Calculated properties

NdPdGe$_{2}$ (No. 63) was studied in DFT-r2SCAN, where its λ$_{ep}$ equals 0.54, its relative contribution of the three lowest phonon branches to λ equals 23 %, its superconducting T$_{c}$ without 4f moments equals 1.2 K, its anisotropic superconducting T$_{c}$ neglecting 4f magnetic moments equals 1.2 K, its McMillan estimate of T$_{c}$ with the 4f electrons treated as non-magnetic equals 1.3 K and its superconducting T$_{c}$^AD with 4f magnetism ignored equals 1.3 K.

Within DFT-HSE06, a boron atom occupying a carbon lattice site (BC) in SnSi$_{3}$CGe$_{3}$ (No. 25) (1-in-4 replacement) (remark: doubtful: it includes the strain energy of another functional's geometry) is found to have a substitutional energy of -1.20 eV.

Sc$_{4}$Nb$_{5}$C$_{4}$N$_{5}$ (No. 164) (spin-orbit: if heavy) was studied in r2SCAN with the coupling to phonons, where its γ (r2SCAN, with SOC correction if any) equals 20.22 mJ/(mol K²).

Y$_{2}$MgBi (No. 123) was studied in r2SCAN+rVV10, where its abs. cross section per particle volume (small sphere in water, 400–700 nm) equals 13 μm²/μm³ and its abs. cross section per particle volume (small sphere in water, 700–1350 nm) equals 3.3 μm²/μm³.

amorphous 90ZrO$_{2}$·5GeO$_{2}$·5TeO$_{2}$ was studied in r2SCAN+rVV10 (remark: a learned potential made the glass), where its ε$_{∞}$ equals 4.66 and its relative permittivity ε$_{r}$ (static) equals 23.2.

Within DFT-HSE06, Th3P4-type hafnium(IV) nitride (under uniaxial strain of -1.5% in the [110] direction) (remark: without LO-TO splitting) is found to have an ω$_{max}$(Γ) of 712 cm⁻¹.

Within DFT-r2SCAN, Ir-193 Mossbauer data on CeIrH$_{6}$ (No. 166) is found to have an iridium isomer shift referenced to metallic iridium of 0.82 mm/s.

Within r2SCAN shifted to the HSE06 gap, K2LiAlH6 (R-3m) is found to have a direct absorption onset at α = 1 μm⁻¹ of 4.79 eV, a calculated offset of the absorption onset above the band gap of 1.09 eV, a direct absorption onset at α = 10 μm⁻¹ of 5.90 eV, an absorption coefficient at 589 nm from direct transitions of 0.00 per μm and an ideal solar cell efficiency η (thickness L = 0.5 μm, direct absorption) of 0.0 %.